Simulation summary

Task: estimate the r2SCAN with HSE06 band edges result for antisite Ca on the Bi sublattice in Bi6CaO20V4 (P-1, triclinic) (crystallographic site 2i, (x, y, z) = (0.42, 0.79, 0.07)) (remark: further charges may be stable).
Answer: E_c − ε(1+/1−) 3.67 eV

Q: What does r2SCAN with HSE06 band edges give for N replacing O in benitoite-type BaO9Si4 (Wyckoff position 6k (0.4, 0.26, 0.25))?
A: The E_c − ε(1+/0) is 5.88 eV, the ε(0/1−) − E_v is 2.11 eV and the E_c − ε(0/1−) is 4.08 eV.